Simulation summary

[PBEsol] La2Mg2Sb2C (space group I4/mmm, #139): cell volume V = 340.3 Å³, number of atoms in the cell = 14
[MACE-MPA-0 (machine-learned potential)] EuSb2O4I (space group P4/mmm, #123): cell volume V (Z = 1) = 145.9 Å³